First-principles data

ordered Sn0.5Ge0.5 in P2_1/m, No. 11 / r2SCAN with spin-orbit coupling / separation of the Weyl points nearest the Fermi level by r2SCAN: 0.00 Å⁻¹